Computed values

## Ca4RhP (P4/mmm)
r2SCAN meta-GGA results
hull distance: 81 meV per atom
crystal binding energy relative to isolated atoms: 3.53 eV atom⁻¹
density of states at the Fermi level: 0.63 per eV per atom
bare Sommerfeld coefficient: 8.88 mJ/(mol K²)
mass per unit volume: 2.99 g/cc

## BaMgIrSi (P4/nmm)
r2SCAN meta-GGA results
hull distance: 104 meV per atom
crystal binding energy relative to isolated atoms: 4.43 eV atom⁻¹
density of states at the Fermi level: 0.36 per eV per atom
bare Sommerfeld coefficient: 3.44 mJ/(mol K²)
mass per unit volume: 5.77 g/cc
DFT+SOC formation energy: -0.533 eV atom⁻¹

## VCrP4 (Cm)
r2SCAN meta-GGA results
hull distance: 53 meV per atom
crystal binding energy relative to isolated atoms: 4.11 eV atom⁻¹
density of states at the Fermi level: 0.15 per eV per atom
bare Sommerfeld coefficient: 2.04 mJ/(mol K²)
mass per unit volume: 4.78 g/cc

## MgIn4SnSe8 (R3m)
r2SCAN+rVV10 results
hull distance: 66 meV per atom
crystal binding energy relative to isolated atoms: 3.38 eV atom⁻¹
density of states at the Fermi level: 0.27 per eV per atom
bare Sommerfeld coefficient: 9.0 mJ/(mol K²)
mass per unit volume: 5.44 g/cc
DFT+SOC formation energy: -0.699 eV atom⁻¹

## Ba4SrBi3O12 (C2/m)
r2SCAN meta-GGA results
hull distance: 0.0 meV per atom
crystal binding energy relative to isolated atoms: 4.69 eV atom⁻¹
density of states at the Fermi level: 0.06 per eV per atom
bare Sommerfeld coefficient: 2.8 mJ/(mol K²)
mass per unit volume: 7.32 g/cc
DFT+SOC formation energy: -2.081 eV atom⁻¹

## Ta14NbMo (Cmmm)
r2SCAN meta-GGA results
hull distance: 15 meV per atom
crystal binding energy relative to isolated atoms: 7.74 eV atom⁻¹
density of states at the Fermi level: 1.13 per eV per atom
bare Sommerfeld coefficient: 42.6 mJ/(mol K²)
mass per unit volume: 15.81 g/cc
DFT+SOC formation energy: -0.025 eV atom⁻¹

## Au3In2Sn2 (C2/m)
r2SCAN meta-GGA results
hull distance: 60 meV per atom
crystal binding energy relative to isolated atoms: 3.23 eV atom⁻¹
density of states at the Fermi level: 0.36 per eV per atom
bare Sommerfeld coefficient: 5.95 mJ/(mol K²)
mass per unit volume: 10.51 g/cc
DFT+SOC formation energy: -0.160 eV atom⁻¹

## HoMg (Pm-3m)
r2SCAN meta-GGA results
hull distance: 0.0 meV per atom
density of states at the Fermi level: 1.21 per eV per atom
bare Sommerfeld coefficient: 5.70 mJ/(mol K²)
mass per unit volume: 5.84 g/cc